Simulation summary

Q: What does r²SCAN give for Sc<sub>2</sub>Hf<sub>2</sub>BiSb in I4mm?
A: The formation energy relative to the convex hull is 84 meV/atom, the E<sub>coh</sub> is 4.87 eV per atom, the density of states at the Fermi energy is 0.92 per eV per atom, the bare electronic specific heat coefficient γ is 13.02 mJ/(mol K²), the crystal density is 9.25 g cm⁻³ and the formation enthalpy with spin-orbit coupling is -0.582 eV per atom.

Q: What does PBEsol+DMFT give for Co<sub>2</sub>NiIn<sub>3</sub> in I4/mmm (ordering with I4/mmm symmetry, 56% of pairs unlike)?
A: The Sommerfeld coefficient is 24.840 mJ/(mol K²).

Q: What does r²SCAN give for Sc<sub>4</sub>Ir<sub>7</sub>Si<sub>6</sub> in Im-3m?
A: The formation energy relative to the convex hull is 0.0 meV/atom, the E<sub>coh</sub> is 6.66 eV per atom, the density of states at the Fermi energy is 0.37 per eV per atom, the bare electronic specific heat coefficient γ is 15.0 mJ/(mol K²), the crystal density is 10.89 g cm⁻³ and the formation enthalpy with spin-orbit coupling is -1.114 eV per atom.

Task: estimate the PBEsol+DMFT result for the (100) surface plane of Mo<sub>2</sub>Co<sub>3</sub>Si<sub>4</sub> in Imm2 (film thickness 7.7 Å).
Answer: Sommerfeld coefficient 11.979 mJ/(mol K²)

Q: What does r²SCAN give for ScMgIr in P-62m?
A: The formation energy relative to the convex hull is 94 meV/atom, the E<sub>coh</sub> is 4.94 eV per atom, the density of states at the Fermi energy is 0.45 per eV per atom, the bare electronic specific heat coefficient γ is 3.15 mJ/(mol K²), the crystal density is 7.94 g cm⁻³ and the formation enthalpy with spin-orbit coupling is -0.631 eV per atom.

Q: What does PBEsol+DMFT give for a film with its surfaces parallel to the (100) planes of Y<sub>2</sub>Pd<sub>2</sub>In (about 8 Å thick, with germanium in place of the outermost palladium)?
A: The Sommerfeld coefficient is 8.145 mJ/(mol K²).

Task: estimate the r²SCAN result for CrPd<sub>14</sub>Au in P4/mmm.
Answer: formation energy relative to the convex hull 7 meV/atom, E<sub>coh</sub> 4.07 eV per atom, density of states at the Fermi energy 1.39 per eV per atom, bare electronic specific heat coefficient γ 52.3 mJ/(mol K²), crystal density 11.99 g cm⁻³ and formation enthalpy with spin-orbit coupling -0.053 eV per atom

Task: estimate the r²SCAN result for Sr<sub>2</sub>Ca<sub>2</sub>Zn<sub>3</sub>Si<sub>5</sub> in P-6m2.
Answer: formation energy relative to the convex hull 34 meV/atom, E<sub>coh</sub> 3.45 eV per atom, density of states at the Fermi energy 0.21 per eV per atom, bare electronic specific heat coefficient γ 6.0 mJ/(mol K²) and crystal density 3.69 g cm⁻³